Computed values

[r2SCAN shifted to the HSE06 gap] TaRuSb (F-43m): zero-frequency electronic refractive index = 4.03, high-frequency dielectric constant = 16.2, index of refraction n for 589 nm light = 4.90, absorption threshold for vertical transitions at α = 1 μm⁻¹ = 2.60 eV, calculated blueshift of the absorption onset from the bandgap = 1.29 eV, absorption threshold for vertical transitions at α = 10 μm⁻¹ = 2.60 eV
[r2SCAN+rVV10] Bi2ZrO5 (P-1): E_f = -2.19 eV per atom
[vdW-DF3-opt2] BaScSnF (P4/nmm) (remark: doubtful): average electron effective mass = 2.50 m₀
[r2SCAN+rVV10] TlTe3 (Im-3m), (411) surface plane (remark: perhaps lowered by a distortion): specific surface energy = 0.25 J/m2
[r2SCAN + SOC] ZnAu2(CN)8·8H2O (P-1), holes (remark: The holes are so heavy that they may hop rather than move in bands, which the calculation assumes): max. power factor/τ (T = 300 K) = 1.0 ×10¹⁰ W/(m K² s), max. power factor/τ (T = 600 K) = 0.56 ×10¹⁰ W/(m K² s), max. power factor/τ (T = 900 K) = 0.40 ×10¹⁰ W/(m K² s)
[r2SCAN meta-GGA] Ba2PdAu4Ge3 (P-4m2): reflectance at a wavelength of 450 nm = 55 %, reflectance at a wavelength of 550 nm = 55 %, reflectance at a wavelength of 633 nm = 48 %, reflectance at a wavelength of 650 nm = 46 %
[r2SCAN+rVV10] HgCd2Zn2 (R-3m): E_f = 0.11 eV per atom
[r2SCAN meta-GGA] TiAgZn6 (Amm2): ρλ product along the least favorable axis = 27.9 ×10⁻¹⁶ Ω m²
[r2SCAN meta-GGA] Sc3Ni2In3 (P-62m): scandium electric field gradient (Vzz) = 2.70 ×10²¹ V/m², η of the EFG at Sc = 0.22, magnitude of the Sc quadrupole coupling constant = 14.4 MHz, highest zero-field quadrupole resonance frequency of the Sc nuclei = 3.06 MHz, nickel electric field gradient (Vzz) = 4.50 ×10²¹ V/m², η of the EFG at Ni = 0.00
[r2SCAN+rVV10] WZ indium arsenide, (10-10) surface plane, outermost layer InAs, subsurface InAs, from the bulk band edges: E_vac − E_CBM = 4.88 eV; vs measured: InAs (zincblende, F-43m): surface electron affinity 4.9 eV (298 K)
[r2SCAN meta-GGA] NaGaMo2O8 (C2/c): sodium electric field gradient (Vzz) = 0.57 ×10²¹ V/m², η of the EFG at Na = 0.67, magnitude of the Na quadrupole coupling constant = 1.42 MHz, highest zero-field quadrupole resonance frequency of the Na nuclei = 0.762 MHz, gallium electric field gradient (Vzz) = 2.75 ×10²¹ V/m², η of the EFG at Ga = 0.23
[r2SCAN meta-GGA] Ta6W5Rh (Immm): Ta 5d orbital occupancy per atom = 3.9, occupied Ta 5d band center relative to the Fermi level = -2.45 eV, W 5d orbital occupancy per atom = 5.0, occupied W 5d band center relative to the Fermi level = -2.21 eV, Rh 4d orbital occupancy per atom = 8.1, occupied Rh 4d band center relative to the Fermi level = -3.49 eV
[r2SCAN meta-GGA] La2Pd4AuZn3 (P-4m2): CIE L* = 76, CIELAB a* = 6, b* value = 2, chroma in the CIE L*a*b* colour space = 6
[HSE06 hybrid DFT] InCrF4 (C2/m): calculated band gap Eg = 2.06 eV
[r2SCAN meta-GGA] Ti4MoCo (Cmmm): modulus of elasticity in shear = 60 GPa, elastic modulus = 157 GPa
[HSE06 hybrid DFT] Fr2NaMoBr6 (Fm-3m): maximum magnitude of the atomic-sphere moment μ(Mo) = 2.25 μ_B
[r2SCAN meta-GGA] LaYAgAl (F-43m): free-carrier plasma energy without interband screening = 2.21 eV, lowest plasmon frequency = 4.71 eV, energy width of the transparent range above the plasmon = 0.00 eV, solar absorptance αs (opaque) = 45 %, T_vis of a 10 nm film = 28 %, average interband dielectric loss factor ε″ over the 800–2500 nm band = 38
[r2SCAN + SOC] STAS (Sr3Al3TaSi2O14), holes: thermopower at 600 K for a doping level of 1e+18 cm⁻³ = 784 μV/K, thermopower at 600 K for a doping level of 1e+19 cm⁻³ = 586 μV/K, thermopower at 600 K for a doping level of 1e+20 cm⁻³ = 387 μV/K, thermopower at 600 K for a doping level of 1e+21 cm⁻³ = 186 μV/K
[r2SCAN's bands fitted to HSE06's (with spin-orbit coupling)] In2Ga4O9 (C2/m), temperature: 900, bands: hse06, carriers: electrons, doping: 19: band gap used in the calculation (HSE06 with spin-orbit coupling) = 3.60 eV
[r2SCAN+rVV10] AgSc5Se8 (F-43m): rms vibrational amplitude of silver along a single axis at T = 0 K = 0.047 angstrom, rms vibrational amplitude of scandium along a single axis at T = 0 K = 0.050 angstrom, rms vibrational amplitude of selenium along a single axis at T = 0 K = 0.044 angstrom
[r2SCAN+rVV10] BaCuAgSb2 (I-4m2), 121Sb Mössbauer effect: Sb isomer shift relative to InSb = 0.44 mm/s, electric quadrupole interaction parameter eQV_zz for antimony = -13.21 mm/s, antimony electric field gradient (Vzz) = 30.1 ×10²¹ V/m², η of the EFG at Sb = 0.06
[r2SCAN+rVV10 with HSE06 band edges] BaCaMgSbP (Cmc2_1), carbon-for-phosphorus substitution (CP): unpaired-spin count for q = 0 = 1, unpaired-spin count for q = -1 = 0.00
[r2SCAN meta-GGA] La2AuGa (Amm2): elastic constant C44 = 5.0 GPa, elastic constant C55 = 26.2 GPa, elastic constant C66 = 29.1 GPa
[r2SCAN meta-GGA] HfZr4C4 (I4/m): bulk modulus = 191 GPa